Task: estimate the r²SCAN result for CoP2 (space group P21/c).
Answer: Debye sound velocity 5.63 km s⁻¹, maximum sound velocity over all directions 9.37 km s⁻¹, slowest speed of sound in any crystal direction 3.88 km s⁻¹, characteristic acoustic impedance of the polycrystalline material 43.1 MRayl and minimum lattice thermal conductivity at room temperature (Cahill model) 1.40 W/(m K)